Formula & Space group & Theory & Calculated optical absorption onset relative to E$_{g}$ [eV] & Photon energy at which the direct absorption coefficient reaches 10 μm⁻¹ [eV] & Direct-transition absorption coefficient α(589 nm) [per μm] & Photovoltaic efficiency limit of a 0.5 μm film from direct optical transitions [%] \\
\hline
Sc$_{3}$TiO$_{6}$ & P$\bar{1}$ & r2SCAN+U shifted to the HSE06 gap & 0.17 & 5.94 & 0.00 & 11.4 \\
Sr2CeTa2N6 & I4/mmm & r2SCAN shifted to the HSE06 gap & 0.28 & 2.10 & 10 & 20.9 \\
Janus SnSeS & P3m1 & r2SCAN+rVV10 shifted to the HSE06 gap & 0.58 & 2.49 & 0.00 & 12.5 \\
CeAc$_{3}$O$_{6}$ & R$\bar{3}$ & r2SCAN+U shifted to the HSE06 gap & 1.48 & 6.39 & 0.042 & 2.5 \\
Pb$_{4}$GeTe$_{5}$ & I4 & r2SCAN+rVV10 shifted to the HSE06 gap & 0.10 & 1.56 & 89 & 30.5 \\
hexagonal BaCoO$_{3}$ & - & r2SCAN+U shifted to the HSE06 gap & 0.32 & 3.14 & 0.00 & 5.0 \\
BaSc(BO$_{3}$)$_{2}$ & C2/c & r2SCAN shifted to the HSE06 gap & 0.03 & 0.84 & 7.2 & 18.5 \\
LiRaAs & P6$_{3}$/mmc & r2SCAN+rVV10 shifted to the HSE06 gap & 0.03 & 2.10 & 10 & 31.3 \\